With r²SCAN, we obtain for AsCdIrO6 (P-31c, trigonal) a density of states at the Fermi level of 0.17 per eV per atom.

Calculations on AlAsHNa (P6_3mc, hexagonal) (+2% [11-20] uniaxial strain) with rSCAN yield a theoretical lowest direct band-gap energy E_dir of 2.844 eV.